Calculated properties

monoclinic K2C4O2S2·2H2O (P21/c, monoclinic); r2SCAN+rVV10 and r2SCAN; Fröhlich α (electrons): 2.91; polaron binding energy for electrons: 106 meV; valence-band Fröhlich constant: 3.02; polaron binding energy for holes: 109 meV; polaronic hole mass: 1.8 mₑ; average LO phonon energy: 35 meV
CoCr2GeO6 (R3); r2SCAN meta-GGA; TCW: -117 K
rhombohedral Zn4LiP3 (R-3m, rhombohedral); r2SCAN meta-GGA; calculated Eg (direct): 1.40 eV
rhombohedral Re3V4 (R-3m, rhombohedral); r2SCAN meta-GGA; theoretical density: 13.16 g/cm^3; ⟨dNN⟩: 2.604 Å; unit-cell parameter a: 4.254 Å; lattice parameter c: 18.41 Å; mean distance d_avg of the 8 nearest atoms from the Re site: 2.611 Å
Sc2Rh6C (Fm-3m); r2SCAN meta-GGA; free-carrier plasma frequency: 5.11 eV; root-mean-square Fermi velocity: 5.02 ×10⁵ m/s; resistivity–mean free path product (ρλ): 9.76 ×10⁻¹⁶ Ω m²
tetragonal InPd2SrSi (P4/nmm, tetragonal); r2SCAN meta-GGA; number of electrons in occupied 4d states per Pd atom: 9.4; DOS-weighted average of E − EF over occupied Pd 4d states: -3.53 eV; number of electrons in occupied 5s states per In atom: 1.2; DOS-weighted average of E − EF over occupied In 5s states: -5.63 eV; number of electrons in occupied 5p states per In atom: 2.2; DOS-weighted average of E − EF over occupied In 5p states: -2.85 eV
CrPd9Zn2 (P4/mmm); r2SCAN meta-GGA; average Bader volume per Cr atom: 10.6 Å3; average Bader volume per Pd atom: 15.8 Å3; average Bader volume per Zn atom: 11.2 Å3
orthorhombic Pd3SrGe2 (Imma, orthorhombic); r2SCAN meta-GGA; elastic tensor component C44: 36.7 GPa; elastic tensor component C55: 47.9 GPa; elastic tensor component C66: 38.9 GPa